Task: estimate the PBEsol result for Se_Cl in NaO2Cl (C2/c, monoclinic) (1 of 6 replaced).
Answer: substitutional energy -1.51 eV

Task: estimate the r2SCAN result for Ir5Mn (P2/m, monoclinic).
Answer: stiffness matrix element C11 614 GPa, stiffness matrix element C12 183 GPa, stiffness matrix element C13 154 GPa, stiffness matrix element C22 635 GPa, stiffness matrix element C23 144 GPa and stiffness matrix element C33 606 GPa

Q: What does r2SCAN with the gap of HSE06, with independent particles give for RbTlO2 (R-3m)?
A: The k_film(365 nm) is 0.35 and the refractive index n of the film at 365 nm is 2.49.

Task: estimate the MACE-MPA-0 (machine-learned potential) result for Sn4Sr4As3P (Cm, monoclinic).
Answer: elastic-constant Debye temperature TD 191.8 K

Task: estimate the LDA result for Zn2CdMgS4 (R3m, rhombohedral).
Answer: c13 57.33 GPa, c33 129.3 GPa, c44 17.98 GPa, Poisson's ratio νH in the Hill approximation 0.370, longitudinal sound velocity vl (polycrystalline) 5.226 km/s and polycrystalline shear wave velocity 2.372 km/s

Q: What does HSE06 give for CrLiCsO4 (F-43m, cubic)?
A: The theoretical Eg is 4.37 eV.

Q: What does HSEsol give for antiperovskite AlGd3C (under biaxial strain of -3.6% in the (001) plane, other dimensions fixed)?
A: The theoretical Eg is 0.00 eV.

Q: What does r2SCAN+rVV10 with HSE06 band edges give for a Zr(10-11)/Ba2ZnO3(001) Schottky contact, lattice match 3 (remark: this method failed a lab check: a barrier's change between two metals on one substrate)?
A: The n-type Schottky barrier is 1.08 eV and the p-type Schottky barrier is 3.39 eV.

Q: What does r2SCAN+rVV10 with HSE06 band edges give for Li_Mg in zinc-blende MgSe (F-43m, cubic) (remark: further charges may be stable)?
A: The 0–0 transition energy for electron capture starting from charge state 0 is 2.41 eV, the reorganization energy for electron capture by the q = 0 defect is 0.74 eV, the average phonon energy for electron capture in charge state 0 is 28 meV, the lower limit of the Huang-Rhys parameter for electron capture at q = 0 is 26.2, the classical ΔEb for nonradiative electron capture at charge 0 is 0.95 eV and the photoluminescence peak energy for radiative recombination of a conduction-band electron with the defect in charge state 0 is 1.68 eV.

Q: What does r2SCAN give for RhMn3Zr4 (Pmmm, orthorhombic)?
A: The mean atomic volume is 18.2 Å^3/atom.

Task: estimate the r2SCAN result for Ta2Sc4C3S3 (C2/c, monoclinic).
Answer: average atomic basin volume of scandium from Bader analysis 9.6 Å^3, average atomic basin volume of tantalum from Bader analysis 12.8 Å^3, average atomic basin volume of carbon from Bader analysis 15.1 Å^3 and average atomic basin volume of sulfur from Bader analysis 21.3 Å^3

Q: What does r2SCAN give for the (100) surface of TiCuSi2 (P4/nmm) (ending in TiCuSi2 over TiCuSi2)?
A: The mean of the two principal surface stresses (tension positive) is 1.2 N/m.